r²SCAN predicts that Pa5PuN6 in No. 12 has an energy above hull of 7 meV/atom, a cohesive energy of 7.08 eV/atom, a states at Fermi level of 0.58 per eV per atom, an unenhanced Sommerfeld coefficient of 16.6 mJ/(mol K²), a density of 13.58 g/cm³ and a formation energy with spin-orbit coupling of -1.784 eV/atom.